r2SCAN run on LiCu2TaSeS3 (Imm2) finished: energy per atom referenced to the Cm atomic arrangement = 1.907 meV/atom